Simulation summary

We ran DFT (r2SCAN) on HfRuTi2N4 (space group P4mm) (on the lattice of HfZrTi2N4) and found that its electronic density of states near the Fermi level (within about 0.2 eV) is 0.544 states/eV per atom.